Calculated properties

[HSE06+BSE] Na₂LiRhH₆ (P3̄m1, no. 164), +1.6% biaxial strain in the (0001) plane, other dimensions held: lowest bright exciton energy = 3.671 eV, 589 nm refractive index with excitonic contributions included = 2.049
[HSE06+BSE] NiCdF6 (R-3), +2% uniaxial strain along [0001]: lowest bright exciton energy = 2.970 eV
[HSE06+BSE] SrPtTeO6 (P312), -4.5% biaxial strain in the (0001) plane, other dimensions held: lowest bright exciton energy = 4.141 eV